Computed values

According to r²SCAN with HSE06 band edges, S on P's site in Ca3Si8P14 in P21/c (site 4e at 0.41 0.1 0.29) (remark: further charges may be stable) has an emission linewidth at room temperature for hole capture by the -1 charge state of 0.37 eV.

At the HSE06 hybrid DFT level, Si on Sn's site in rutile SnO2 in P42/mnm shows a PL band width W(300 K) for electron capture by the +1 state of 0.71 eV.

According to r²SCAN with HSE06 band edges, Mo on La's site in hexagonal La2O3 in P-3m1 has a PL band width W(300 K) for electron capture by the +3 state of 0.71 eV.

At the r²SCAN with HSE06 band edges level, Be on Al's site in SrAlF5 in P21/c (site 4e at 0.3 0.21 0.66) shows a PL band width W(300 K) for electron capture by the 0 state of 0.80 eV.

According to DD-RSH-CAM, the W_{Zr} defect in zirconia in #137 has an emission linewidth at room temperature for hole capture by the +1 charge state of 0.76 eV.

At the r²SCAN+rVV10 with HSE06 band edges level, the V_{O} defect in PdGeO4 in #12 (lattice site 4i, frac. coords [0.11, 0, 0.38]) (remark: further charges may be stable) shows an emission linewidth at room temperature for hole capture by the 0 charge state of 0.45 eV.

According to DD-RSH-CAM, the V_{N} defect in h-boron nitride in #194 has an emission linewidth at room temperature for hole capture by the 0 charge state of 0.76 eV.

At the r²SCAN with HSE06 band edges level, the V_{O} defect in tristrontium tungstate in #14 (reduced coordinates (0.39, 0.05, 0.28), position 4e) (remark: further charges may be stable; From another starting structure this defect rearranged the whole cell, so a lower form exists, its energies are upper limits, and its levels may be wrong) shows an emission linewidth at room temperature for hole capture by the +1 charge state of 0.70 eV.

According to r²SCAN with HSE06 band edges, the Mg_{In} defect in Sc4In2O9 in #165 (remark: further charges may be stable) has a PL band width W(300 K) for electron capture by the 0 state of 0.68 eV.

At the r²SCAN with HSE06 band edges level, the N_{O} defect in brownmillerite barium indate (crystallographic site 4b, atomic coordinates (0.25, 0.63, 0.37)) shows an emission linewidth at room temperature for hole capture by the -1 charge state of 0.50 eV.

At the r²SCAN with HSE06 band edges level, the V_{Rh} defect in La2YRhO6 in #14 (remark: further charges may be stable) shows a PL band width W(300 K) for electron capture by the -2 state of 0.55 eV.

At the r²SCAN+rVV10 with HSE06 band edges level, the N_{O} defect in C4H12CaO10 in #2 (lattice site 2i, frac. coords [0.18, 0.52, 0.41]) (remark: further charges may be stable) shows a PL band width W(300 K) for electron capture by the 0 state of 1.14 eV.

At the r²SCAN with HSE06 band edges level, the Mg_{Ga} defect in BaGa(BO3)F2 in #176 (remark: further charges may be stable) shows a PL band width W(300 K) for electron capture by the 0 state of 0.87 eV.

According to r²SCAN+rVV10 with HSE06 band edges, Ho on Hf's site in HfI4 in C2/c (remark: further charges may be stable) has a PL band width W(300 K) for electron capture by the 0 state of 0.49 eV.

At the r²SCAN with HSE06 band edges level, the N_{O} defect in KBaYSi2O7 in #14 (reduced coordinates (0.18, 0.7, 0.76), position 4e) (remark: further charges may be stable) shows a PL band width W(300 K) for electron capture by the 0 state of 0.81 eV.

According to r²SCAN with HSE06 band edges, the N_{Si} defect in β-silicon triboride (lattice site 8i, frac. coords [0.23, 0.25, 0.56]) (remark: further charges may be stable) has an emission linewidth at room temperature for hole capture by the -1 charge state of 0.28 eV.

At the r²SCAN with HSE06 band edges level, Co on In's site in bixbyite In2O3 in Ia-3 (site 8a at 0 0 0) (remark: further charges may be stable) shows an emission linewidth at room temperature for hole capture by the 0 charge state of 0.42 eV.

According to r²SCAN with HSE06 band edges, the V_{Zn} defect in zinc aluminate spinel in #227 has a PL band width W(300 K) for electron capture by the -1 state of 0.77 eV.

According to r²SCAN with HSE06 band edges, O vacancy in BaAl2Sb2O7 in R32 (site 18f at -0.0 0.59 0.07) has a PL band width W(300 K) for electron capture by the +1 state of 0.60 eV.

According to r²SCAN+rVV10 with HSE06 band edges, the Te_{Al} defect in GaAlTe3 in #9 (remark: further charges may be stable) has a PL band width W(300 K) for electron capture by the 0 state of 0.28 eV.

According to r²SCAN with HSE06 band edges, the Mg_{Sc} defect in monoclinic Sr2ScSbO6 has a PL band width W(300 K) for electron capture by the 0 state of 0.65 eV.

At the r²SCAN with HSE06 band edges level, the V_{O} defect in tricalcium tungstate in #148 (site (0.03, 0.19, 0.4), multiplicity 18, Wyckoff letter f) (remark: further charges may be stable) shows an emission linewidth at room temperature for hole capture by the +1 charge state of 0.71 eV.

According to r²SCAN with HSE06 band edges, the C_{O} defect in zinc diselenite in #60 (direct coordinates 0 0.43 0.25, Wyckoff symbol 4c) (remark: further charges may be stable) has a PL band width W(300 K) for electron capture by the -1 state of 0.65 eV.

At the r²SCAN with HSE06 band edges level, Tb on Cu's site in sulvanite-type Cu3TaS4 in P-43m shows a PL band width W(300 K) for electron capture by the +2 state of 0.23 eV.